Neutral Ag on the Au site in AgAuHf [No. 129] (24-atom cell) was studied in DFT (r2SCAN), where its average outward relaxation of the first-neighbor shell around the defect equals 0.004 Å and its maximum atomic displacement in the host lattice equals 0.019 Å.
Within DFT (r2SCAN), neutral Ni on the Co site (next to 4 Ni and 8 Pt) in NiPt4Co3 [No. 139] (32-atom cell) is found to have an average outward relaxation of the first-neighbor shell around the defect of -0.001 Å and a maximum atomic displacement in the host lattice of 0.014 Å.
Within DFT (r2SCAN), a neutral Au vacancy in CrAu2 [I4/mmm] (24-atom cell) is found to have an average outward relaxation of the first-neighbor shell around the defect of -0.066 Å and a maximum atomic displacement in the host lattice of 0.115 Å.
A neutral Sn vacancy (next to 2 Cu and 6 Ni) in AgCuNiSn [R-3m] (32-atom cell) was studied in DFT (r2SCAN), where its average outward relaxation of the first-neighbor shell around the defect equals -0.316 Å and its maximum atomic displacement in the host lattice equals 2.539 Å.
A neutral As-site vacancy in Au4SrAs2 [No. 136] (28-atom cell) was studied in DFT (r2SCAN), where its average outward relaxation of the first-neighbor shell around the defect equals -0.145 Å and its maximum atomic displacement in the host lattice equals 0.390 Å.
Within DFT (r2SCAN), a neutral Ru-site vacancy in RhRuTe4 [No. 14] (24-atom cell) is found to have an average outward relaxation of the first-neighbor shell around the defect of 0.017 Å and a maximum atomic displacement in the host lattice of 0.073 Å.
A neutral Ge-site vacancy in GeBrAt [No. 156] (27-atom cell) was studied in r²SCAN+rVV10, where its average outward relaxation of the first-neighbor shell around the defect equals -0.032 Å and its maximum atomic displacement in the host lattice equals 0.326 Å.
Within DFT (r2SCAN), a neutral Cu-site vacancy (6-fold site) in BiCu7O12 [No. 204] (40-atom cell) is found to have an average outward relaxation of the first-neighbor shell around the defect of 0.100 Å and a maximum atomic displacement in the host lattice of 0.422 Å.